YSc4Cu5 [P4/mmm] / DFT-r2SCAN / E above hull 12 meV/atom / cohesive energy 4.22 eV/atom / DOS at the Fermi level 0.58 per eV per atom / bare Sommerfeld coefficient 13.7 mJ/(mol K²) / density 5.52 g/cm3
Ag2SnTe2Se [Cmc21] / r2SCAN+rVV10 / heat capacity at constant volume (50 K) 79.2 J/(mol K) / heat capacity at constant volume (100 K) 120.6 J/(mol K) / heat capacity at constant volume (200 K) 141.0 J/(mol K) / heat capacity at constant volume (298 K) 145.8 J/(mol K) / heat capacity at constant volume (600 K) 148.8 J/(mol K) / heat capacity at constant volume (1000 K) 149.4 J/(mol K)
Ba4Co2AuZn [P-6m2], on the lattice of Ba4Rh2AuZn / PBEsol+DMFT / Sommerfeld coefficient 50.960 mJ/(mol K²)
LaCoIn5 [P4/mmm], +2.25% shear deformation between [100] and [001] / PBEsol+DMFT / Sommerfeld coefficient 7.721 mJ/(mol K²)
Ba2AgIn [P21/m] / DFT-r2SCAN / E above hull 31 meV/atom / cohesive energy 2.73 eV/atom / DOS at the Fermi level 0.25 per eV per atom / bare Sommerfeld coefficient 2.32 mJ/(mol K²) / density 5.29 g/cm3
AuSb4 [P21/c] / r2SCAN+rVV10 / E above hull 80 meV/atom / cohesive energy 2.95 eV/atom / DOS at the Fermi level 0.37 per eV per atom / bare Sommerfeld coefficient 4.35 mJ/(mol K²) / density 8.01 g/cm3 / energy of formation including the spin-orbit interaction 0.046 eV/atom
BaNiSn2Ge [I4mm] / DFT-r2SCAN / E above hull 48 meV/atom / cohesive energy 3.89 eV/atom / DOS at the Fermi level 0.34 per eV per atom / bare Sommerfeld coefficient 4.05 mJ/(mol K²) / density 7.09 g/cm3 / energy of formation including the spin-orbit interaction -0.474 eV/atom
SrFe2Ga9 [P6/mmm] / DFT-r2SCAN / E above hull 53 meV/atom / cohesive energy 3.26 eV/atom / DOS at the Fermi level 0.13 per eV per atom / bare Sommerfeld coefficient 3.6 mJ/(mol K²) / density 6.63 g/cm3